BaLaAuTe3 (space group Cmcm) was studied in r²SCAN+rVV10, where its modulus of rigidity (G) equals 15.7 GPa, its modulus of elasticity equals 41.5 GPa, its Poisson's ratio σ equals 0.32, its density equals 7.06 g/cm³, its bulk modulus (K) equals 38.8 GPa and its universal anisotropy equals 2.9.